- NaCl-type ytterbium monophosphide: B3LYP unit cell volume 180.2 Å³, number of atoms in the cell 8
- CrNi₄ [I4/m]: DFT (PBEsol) unit cell volume 104.0 Å³, number of formula units Z 2
- WZ indium(III) phosphide: MACE-MPA-0+D3(BJ) (machine-learned potential) unit cell volume (Z = 2) 103.5 Å³
- LuPPt [P-6m2]: r²SCAN+SOC unit cell volume (3 atoms) 54.28 Å³
- Pd2GeSi [Pmn21]: DFT (PBE) unit cell volume (8 atoms) 126.6 Å³
- Co₃Ge₂Si₂Zr [Pm]: HSE06 hybrid DFT unit cell volume 108.6 Å³, number of atoms in the cell 8, volume per atom 13.57 Å³
- YTiO3 [R-3c]: DFT (PBE) unit cell volume (hexagonal axes, Z = 6) 351.7 Å³, volume per atom 11.72 Å³
- cubic perovskite magnesium metastannate: rigid-ion Morse (force field) unit cell volume 63.79 Å³, number of formula units Z 1
- C₁₄H₁₆N₂O [P-1]: r²SCAN+rVV10 unit cell volume (66 atoms) 566.9 Å³
- Nb₂O₆Ti [P-3m1]: DFT (PBEsol) unit cell volume (9 atoms) 88.33 Å³, volume per atom 9.815 Å³
- Sc2PtGa [P4/mmm]: r²SCAN+rVV10 unit cell volume (Z = 1) 72.26 Å³
- BaPt4Cd [F-43m]: r²SCAN-L unit cell volume 481.6 Å³, number of atoms in the cell 24
- S₂Sb₃Te [P-3m1]: r²SCAN+D3(BJ) unit cell volume (12 atoms) 334.1 Å³
- Co₂MoY₂ [Immm]: r2SCAN meta-GGA unit cell volume (Z = 2) 185.9 Å³
- Ge₄HfNb₂Ta₂Zr₃ [C2]: DFT (PBEsol) unit cell volume (24 atoms) 434.2 Å³, volume per atom 18.09 Å³
- Ba3Ge4 [Cmcm]: r2SCAN meta-GGA unit cell volume (Z = 4) 919.8 Å³